First-principles data

| formula | symmetry | method | electronic specific-heat coefficient γ [mJ/(mol K²)] |
|---|---|---|---|
| BaTaRuAs2 | I-4m2, tetragonal | PBEsol+DMFT | 7.860 |
| Y2Hf2Rh3 | R-3m, rhombohedral | PBEsol+DMFT | 10.815 |
| HfMo5 | P4/mmm, tetragonal | PBEsol+DMFT | 7.410 |
| RuIrCo4 | C2/m, monoclinic | PBEsol+DMFT | 119.70 |
| Y2CoNi3Si3Ge | P-4m2, tetragonal | PBEsol+DMFT | 20.24 |
| CrAg3S4 | P-43m, cubic | PBEsol+DMFT | 52.384 |
| WPdSi | Pnma, orthorhombic | PBEsol+DMFT | 2.760 |
| Tb2Ni2Sn | P4/mbm, tetragonal | PBEsol+DMFT | 8.000 |
| V2CSn MAX phase | P63/mmc | PBEsol+DMFT | 8.508 |
| Ba2PtNiSe6 | Fm-3m, cubic | PBEsol+DMFT | 20.70 |
| Pd5Ni4 | C2/m, monoclinic | PBEsol+DMFT | 127.80 |
| Heusler LuNi2Sn | Fm-3m | PBEsol+DMFT | 7.560 |